[SCAN] tetragonal RaCrS2 (P4/nmm, #129), antiferromagnetic order between adjacent (100) planes: net magnetic moment = 0.0 μB per atom
[r2SCAN+rVV10] monoclinic K3PrTb2Te6 (C2/m, #12): electron mass (along b) = 0.41 m_e, electron mass (along a) = 0.42 m_e, electron mass (normal to the ab plane) = 0.72 m_e
[HSE06 + spin-orbit coupling] orthorhombic Cs2Se3 (Cmc21, #36), p-type transport: Seebeck coefficient at 600 K (doping 1e+18 per cm³) = 749 μV/K, Seebeck coefficient at 600 K (doping 1e+19 per cm³) = 551 μV/K, Seebeck coefficient at 600 K (doping 1e+20 per cm³) = 353 μV/K, Seebeck coefficient at 600 K (doping 1e+21 per cm³) = 157 μV/K
[DFT-r2SCAN] BAl3Sb4 (R3m): lowest optical phonon at the zone centre (negative if imaginary) = 44.30 cm⁻¹